First-principles data

| compound | space group | theory | result |
|---|---|---|---|
| trigonal InAl4BP6 | P3m1, No. 156 | SevenNet-0 (machine-learned potential) | unit cell volume 240.4 Å³; number of formula units Z 1 |
| monoclinic Sn3Si5 | Cm, No. 8 | DFT (r2SCAN) | unit cell volume 403.1 Å³; number of formula units Z 2 |
| tetragonal HfSnN2F2 | P-4m2, No. 115 | SevenNet-l3i5 (machine-learned potential) | unit cell volume 72.03 Å³; number of formula units Z 1 |
| monoclinic La2Pd6Ga | C2/m, No. 12 | MACE-MPA-0 (machine-learned potential) | unit cell volume (Z = 2) 351.5 Å³ |